crystal	symmetry	case	functional	result
CaMnTeO6	P312, trigonal	T = 600 K	r²SCAN+U	median speed (heat carriers along the best direction) 2.8 km/s; median lifetime (heat carriers along the best direction) 5.1 ps
C6H8N10S2Zn	P-1, triclinic	-	r²SCAN+rVV10	electrons per atom (filled shells, H 1s) 0.6; band centre from the valence band top (filled shells, H 1s) -7.60 eV; electrons per atom (filled shells, S 3p) 3.8; band centre from the valence band top (filled shells, S 3p) -3.87 eV